Simulation summary

According to optB88-vdW, PtPdTe2Se2 in #6 has a volume of the conventional unit cell (Z = 1) of 142.3 Å³.
According to PET-OMat-S+D3(BJ) (machine-learned potential), Rb2KRhCl6 in #164 has a unit cell volume of 319.4 Å³ and a number of formula units Z of 1.
At the vdW-DF-cx level, Mg3HfTi2N6 in C2/m shows a unit cell volume of 246.0 Å³ and a number of formula units Z of 2.
According to PBEsol, Ge3SnSi2N8 in #6 has a unit cell volume of 171.9 Å³ and a number of formula units Z of 1.
At the PET-OMat-S (machine-learned potential) level, Hg2SeTe in #47 shows a cell volume of 107.7 Å³ and a number of formula units Z of 1.
At the HSE06 level, BeHgZn2Te4 in #82 shows a cell volume of 456.7 Å³ and a number of atoms in the cell of 16.
At the r2SCAN+D3(BJ) level, Zr2TiS4Se2 in #156 shows a unit cell volume (Z = 1) of 201.5 Å³ and a volume per atom of 22.39 Å³.
At the PET-MAD-S 1.6 (machine-learned potential) level, TiSi3C4 in Pmm2 shows a volume of the unit cell (Z = 1) of 87.90 Å³.
At the HSE06 level, Li2NiSnO4 in #10 shows a cell volume of 77.76 Å³ and a number of formula units Z of 1.
At the SevenNet-l3i5+D3(BJ) (machine-learned potential) level, NaMgAsI6 in P312 shows a unit cell volume (Z = 1) of 316.2 Å³ and a volume per atom of 35.14 Å³.
According to r2SCAN, Er2NiGe in Amm2 has a unit-cell volume (Z = 2) of 165.7 Å³.
According to r2SCAN, BaSrHf2O6 in #31 has a conventional cell volume of 283.0 Å³ and a number of formula units Z of 2.
According to PBE, rock salt barium monosulfide in #225 has a cell volume of 265.7 Å³ and a number of atoms in the cell of 8.
At the PBE level, YInN2 in #129 shows a cell volume V of 111.7 Å³ and a number of formula units Z of 2.
At the LDA level, AgNiSn2 in #164 shows a unit cell volume (Z = 1) of 75.54 Å³.
At the r2SCAN level, BaCoF5 in #4 shows a cell volume V (14 atoms) of 184.8 Å³.
At the HSE06 level, Os3Ge in #194 shows a unit cell volume of 112.1 Å³, a number of formula units Z of 2 and a volume per atom of 14.02 Å³.
According to SevenNet-0 (machine-learned potential), AcCdAsO in #129 has a unit-cell volume of 178.5 Å³, a number of atoms in the cell of 8 and a volume per atom of 22.31 Å³.
According to PBEsol, HgTlBi in #156 has a unit cell volume (Z = 1) of 83.10 Å³.
According to CHGNet 0.3.0 (machine-learned potential), La2NiCdO6 in R-3 has a unit cell volume (hexagonal axes, Z = 3) of 387.5 Å³.
At the r2SCAN level, La5CoSn2 in #55 shows a volume of the conventional unit cell (Z = 2) of 508.0 Å³.
According to optB86b-vdW, TaRh2Al3 in #123 has a volume of the unit cell of 86.46 Å³, a number of atoms in the cell of 6 and a volume per atom of 14.41 Å³.
According to r2SCAN, Fe4Co3Ni in #229 has a cell volume V of 182.7 Å³ and a number of atoms in the cell of 16.
At the PET-MAD-S 1.6 (machine-learned potential) level, Au5Ag in #10 shows a unit cell volume (6 atoms) of 106.4 Å³.
According to r2SCAN, Cs3Na3H4F2 in #38 has a unit cell volume of 553.6 Å³ and a number of formula units Z of 2.
At the PBEsol level, hexagonal tungstia in #191 shows a unit cell volume of 181.0 Å³ and a number of atoms in the cell of 12.
At the r2SCAN+D3(BJ)-ATM level, SnPt3Te8 in #12 shows a volume of the conventional unit cell of 643.5 Å³ and a number of formula units Z of 2.
According to PET-OMat-S (machine-learned potential), GaAlO3 in #148 has a unit cell volume (hexagonal axes, Z = 6) of 282.3 Å³.
According to r2SCAN, CaPt3O4 in #223 has a volume of the conventional unit cell of 195.5 Å³ and a number of atoms in the cell of 16.
According to r2SCAN+rVV10, Ni2HfZrS6 in Fdd2 has a unit cell volume of 1518 Å³, a number of formula units Z of 8 and a volume per atom of 18.98 Å³.
According to EAM (force field), NiCu9 in #187 has a conventional cell volume (Z = 1) of 118.9 Å³.
At the WC level, Ag2BiSbF8 in #139 shows a unit cell volume (24 atoms) of 357.0 Å³.